Simulation summary

Compound	Space group	System	Functional	Result	experimental value
ScAlCO	P63mc	-	DFT-r2SCAN	vibrational entropy (50 K) 0.8 J/(mol K); vibrational entropy (100 K) 7.6 J/(mol K); vibrational entropy (200 K) 31.6 J/(mol K); vibrational entropy (298 K) 56.0 J/(mol K); vibrational entropy (600 K) 113.2 J/(mol K); vibrational entropy (1000 K) 161.2 J/(mol K)	-
V8Sn	I4/mmm	-	DFT-r2SCAN	energy above hull 32 meV/atom; cohesive energy 4.55 eV/atom; states at Fermi level 1.00 per eV per atom; unenhanced Sommerfeld coefficient 21.24 mJ/(mol K²); density 6.82 g/cm³; formation energy with spin-orbit coupling -0.033 eV/atom	-
Ir4Co	R-3m	-	PBEsol+DMFT	electronic heat capacity coefficient γ 24.620 mJ/(mol K²)	-
K2BaCr2O8	R-3m	-	DFT-r2SCAN	isochoric heat capacity (50 K) 77 J/(mol K); isochoric heat capacity (100 K) 146 J/(mol K); isochoric heat capacity (200 K) 212 J/(mol K); isochoric heat capacity (298 K) 247 J/(mol K); isochoric heat capacity (600 K) 295 J/(mol K); isochoric heat capacity (1000 K) 312 J/(mol K)	-
La2ZnAs4	I-4m2	-	DFT-r2SCAN	energy above hull 66 meV/atom; cohesive energy 4.05 eV/atom; states at Fermi level 0.30 per eV per atom; unenhanced Sommerfeld coefficient 5.04 mJ/(mol K²); density 6.38 g/cm³	-
CuCr3O8	C2/m	-	r2SCAN+U	isochoric heat capacity (50 K) 30 J/(mol K); isochoric heat capacity (100 K) 89 J/(mol K); isochoric heat capacity (200 K) 172 J/(mol K); isochoric heat capacity (298 K) 217 J/(mol K); isochoric heat capacity (600 K) 271 J/(mol K); isochoric heat capacity (1000 K) 288 J/(mol K)	-
GdPd2Si2	Fmmm	-	PBEsol+DMFT	electronic heat capacity coefficient γ 4.880 mJ/(mol K²)	-
wurtzite ZnS	P63mc	-	DFT-r2SCAN	vibrational entropy (50 K) 5.8 J/(mol K); vibrational entropy (100 K) 18.2 J/(mol K); vibrational entropy (200 K) 41.4 J/(mol K); vibrational entropy (298 K) 58.4 J/(mol K); vibrational entropy (600 K) 91.4 J/(mol K); vibrational entropy (1000 K) 116.4 J/(mol K)	ZnS (F-43m): standard entropy 57.7 J/(mol K) (298 K, more stable of two crystalline forms)
Sc3TiSn2N2	P3m1	+0.8% biaxial strain in the (0001) plane	PBEsol+DMFT	electronic heat capacity coefficient γ 8.472 mJ/(mol K²)	-
CaPd3Bi	Imma	-	DFT-r2SCAN	energy above hull 75 meV/atom; cohesive energy 3.82 eV/atom; states at Fermi level 0.33 per eV per atom; unenhanced Sommerfeld coefficient 3.95 mJ/(mol K²); density 9.21 g/cm³; formation energy with spin-orbit coupling -0.460 eV/atom	-
GaAl2	Fddd	-	DFT-r2SCAN	energy above hull 92 meV/atom; cohesive energy 3.25 eV/atom; states at Fermi level 0.35 per eV per atom; unenhanced Sommerfeld coefficient 2.46 mJ/(mol K²); density 4.14 g/cm³	-
V2S3	R-3c	at 2 GPa	PBEsol+DMFT	electronic heat capacity coefficient γ 6.030 mJ/(mol K²)	-
VAl	P21/m	-	DFT-r2SCAN	lowest optical phonon at the zone centre (negative if imaginary) 180.8 cm⁻¹; mean linear thermal expansion coefficient at 300 K 7.927 10⁻⁶/K; mean Grüneisen parameter at 300 K 1.395; heat capacity at constant pressure at 300 K 44.48 J/(mol K); entropy at 298.15 K 43.86 J/(mol K)	-
Sm2NiMnO6	P21/c	-	r2SCAN+U	vibrational entropy (50 K) 12 J/(mol K); vibrational entropy (100 K) 45 J/(mol K); vibrational entropy (200 K) 124 J/(mol K); vibrational entropy (298 K) 194 J/(mol K); vibrational entropy (600 K) 345 J/(mol K); vibrational entropy (1000 K) 468 J/(mol K)	-
LaGeS3	Pna21	-	DFT-r2SCAN	energy above hull 122 meV/atom; cohesive energy 4.69 eV/atom; states at Fermi level 0.05 per eV per atom; unenhanced Sommerfeld coefficient 0.65 mJ/(mol K²); density 4.45 g/cm³	-
La2CuZnAs2O2	P-4m2	-	DFT-r2SCAN	energy above hull 11 meV/atom; cohesive energy 5.08 eV/atom; states at Fermi level 0.26 per eV per atom; unenhanced Sommerfeld coefficient 4.96 mJ/(mol K²); density 6.57 g/cm³	-
V5Se2S2	C2/m	-	PBEsol+DMFT	electronic heat capacity coefficient γ 21.807 mJ/(mol K²)	-
Ba4AgZr3O12	Im-3m	-	DFT-r2SCAN	energy above hull 63 meV/atom; cohesive energy 6.09 eV/atom; states at Fermi level 0.17 per eV per atom; unenhanced Sommerfeld coefficient 7.8 mJ/(mol K²); density 6.38 g/cm³	-
double perovskite Sr2MgOsO6	-	-	DFT-r2SCAN	isochoric heat capacity (50 K) 40 J/(mol K); isochoric heat capacity (100 K) 93 J/(mol K); isochoric heat capacity (200 K) 163 J/(mol K); isochoric heat capacity (298 K) 199 J/(mol K); isochoric heat capacity (600 K) 234 J/(mol K); isochoric heat capacity (1000 K) 243 J/(mol K)	-
MnCoAl	P4/nmm	-	PBEsol+DMFT	electronic heat capacity coefficient γ 33.33 mJ/(mol K²)	-
CuAu-ordered CuAlSe2	P-4m2	-	r2SCAN+rVV10	isochoric heat capacity (50 K) 34.0 J/(mol K); isochoric heat capacity (100 K) 62.4 J/(mol K); isochoric heat capacity (200 K) 85.6 J/(mol K); isochoric heat capacity (298 K) 92.8 J/(mol K); isochoric heat capacity (600 K) 98.0 J/(mol K); isochoric heat capacity (1000 K) 99.2 J/(mol K)	-
MnFe3B4	Pmm2	-	PBEsol+DMFT	electronic heat capacity coefficient γ 136.40 mJ/(mol K²)	-
ZrCoC	P-62m	-	DFT-r2SCAN	energy above hull 344 meV/atom; cohesive energy 6.34 eV/atom; states at Fermi level 0.25 per eV per atom; unenhanced Sommerfeld coefficient 1.77 mJ/(mol K²); density 7.86 g/cm³	-
Zr2CoP	Amm2	-	DFT-r2SCAN	energy above hull 22 meV/atom; cohesive energy 5.82 eV/atom; states at Fermi level 0.61 per eV per atom; unenhanced Sommerfeld coefficient 5.72 mJ/(mol K²); density 6.73 g/cm³	-